We ran HSE06 with spin–orbit coupling on hole carriers in Sr₄SnSe₅ [I4] and found that its peak τ-scaled power factor σS²/τ at 300 K is 25 ×10¹⁰ W/(m K² s), its peak τ-scaled power factor σS²/τ at 600 K is 35 ×10¹⁰ W/(m K² s) and its peak τ-scaled power factor σS²/τ at 900 K is 38 ×10¹⁰ W/(m K² s).
When Cs4KHg3F12 [Im-3m] is calculated with r2SCAN meta-GGA, the modulus of rigidity (G) is 15.0 GPa, the tensile modulus is 40.4 GPa, the Poisson's ratio is 0.35, the ρ is 5.84 g/cc, the bulk modulus of elasticity is 44.2 GPa and the universal elastic anisotropy index is 0.29.
We ran r2SCAN, with a whole hole on Ti₃Zn₂N [P4₁32] (element: N, hole: whole) (remark: may be 1 to 2 eV off in a magnet with no gap) and found that its first inflection point of the N K-edge with a full core hole is 396.9 eV, its full-core-hole first-peak position in N 1s XAS is 400.4 eV and its N K-edge XAS energy at maximum intensity, E_max (FCH) is 400.4 eV.
We ran r2SCAN meta-GGA on the (0001) Sc₃HfAl₈ surface [R3m] (3 Al termination above Hf and, on the other side, Sc termination above Al, Sc, 3 Al and Sc) and found that its average surface formation energy is 1.44 J m-2 and its mean surface stress (f_xx + f_yy)/2 (tension positive) is 1.5 N/m.
When I-43m Li3NbO4(110) on Fdd2 Au2O3(110) is calculated with r2SCAN+rVV10 with HSE06 band edges, the valence band offset ΔE_v (positive if lower in the substrate) is -0.32 eV and the conduction band offset ΔE_c (positive if lower in the substrate) is 2.66 eV.
We ran r2SCAN meta-GGA on La₃Mg₂RuO₉ [P2₁/c] and found that its E above hull is 0.0 meV atom⁻¹, its cohesive energy of the solid is 6.13 eV per atom and its ρ is 6.34 g/cc.
We ran r2SCAN+rVV10 shifted to the HSE06 gap on NaTlOsCl6 [C2] and found that its calculated offset of the absorption onset above the band gap is 0.13 eV, its absorption threshold for vertical transitions at α = 10 μm⁻¹ is 2.63 eV, its linear absorption coefficient (direct transitions, 589 nm) is 3.7 per μm and its maximum theoretical PV efficiency for a 0.5-micrometer-thick absorber (direct absorption only) is 20.1 %.
When the silicon(111)–yttrium monosilicide interface, with interfacial Ge is calculated with r2SCAN meta-GGA, the specific interface energy γ_i is 0.79 J m-2.
When 1212-type TlBa₂PrCu₂O₇ is calculated with r2SCAN meta-GGA, the DOS effective mass m_d* of the conduction band is 2.4 mₑ, the CB effective density of states at 300 K is 9.4e+19 cm⁻³, the energy separation to the next conduction band of the same spin is 0.00 eV, the m_h is 0.56 mₑ, the hole DOS mass m_dh is 3.0 mₑ and the effective density of states at the valence band edge at 300 K is 1.3e+20 cm⁻³.
When ScAlSi [Cmcm] is calculated with WC, the ΔE_f is -0.63 eV per atom.
We ran MACE-MPA-0 (machine-learned potential) on ordered BaPbTa₁.₅Nb₀.₅O₆ [I4mm] and found that its V/N is 14.0 Å3/atom.
When cubic carbon(100)/tetragonal silver tetrafluoroaurate (100) is calculated with r2SCAN+rVV10, the shortest nearest-neighbour distance across the interface is 1.36 Å.
We ran r2SCAN meta-GGA on neutral oxygen at an interstitial site in ordered PbS₀.₇₅Se₀.₂₅ [Cmmm] (32-atom cell, from the pure elements) and found that its defect formation energy is -0.32 eV.
When MgAuCuSn [F4̄3m] is calculated with HSE03, the V/N is 18.0 Å3/atom.
When C₄H₉FNO₃P [P2₁2₁2₁] is calculated with HSE06 hybrid DFT, the calculated bandgap energy is 7.43 eV.
When La₂ZnO₄ [Pnma] is calculated with HSE06 hybrid DFT, the calculated bandgap energy is 4.36 eV.
We ran r2SCAN+rVV10 on CH₅S [Cc] and found that its electric field gradient V_zz at C is 0.05 ×10²¹ V/m², its EFG asymmetry (C) is 0.36, its electric field gradient V_zz at S is -25.5 ×10²¹ V/m², its EFG asymmetry (S) is 0.50, its absolute value of the nuclear quadrupole coupling constant of sulfur is 42.7 MHz and its position of the highest-frequency peak in the sulfur NQR spectrum is 22.3 MHz.
We ran r2SCAN meta-GGA on Ta2MoSi2 [P4/mbm] and found that its calculated bandgap energy is 0.00 eV.
When Ba₂IrPdAl₄ [Amm2] is calculated with r2SCAN meta-GGA, the unscreened plasma frequency is 3.46 eV, the rms electron group velocity at E_F is 4.38 ×10⁵ m/s, the product of resistivity and mean free path is 19.8 ×10⁻¹⁶ Ω m², the ħω_p,min is 2.49 eV, the maximum plasma energy ħω_p is 4.09 eV and the resistivity scaling figure of merit ρλ for the best axis is 14.7 ×10⁻¹⁶ Ω m².
When Sr2Au5Ga2 [P4/mmm] is calculated with r2SCAN meta-GGA, the λ_dip (reflectance) is 520 nm and the reflectance at the dip minimum is 52 %.
We ran r2SCAN meta-GGA on YSc₂Ga₂N₅ [R3̄m] (remark: without LO-TO splitting) and found that its highest Γ-point phonon frequency is 661 cm-1.
When a substitutional magnesium impurity at the thulium site in CsTmZnSe₃ [Cmcm] (in the growth that favours it most) is calculated with r2SCAN+rVV10 with HSE06 band edges (remark: further charges may be stable), the E_f(q = +1, E_F = E_VBM) is 0.64 eV, the E_f(q = 0, E_F = E_VBM) is 0.52 eV and the E_f(q = -1, E_F = E_VBM) is 1.16 eV.
When hydrogen at an interstitial site in trisodium arsenide [P6₃/mmc] is calculated with HSE06 hybrid DFT, the (+/0) level relative to the valence band maximum is 0.74 eV and the (+/0) level's depth below the conduction band minimum is 0.00 eV.
When LiSrSb [P4/nmm] is calculated with DFT (PBEsol), the G_VRH is 25.35 GPa, the Young's modulus (Voigt–Reuss–Hill average) is 61.55 GPa, the C11 is 77.49 GPa, the C12 is 14.18 GPa and the C13 is 24.01 GPa.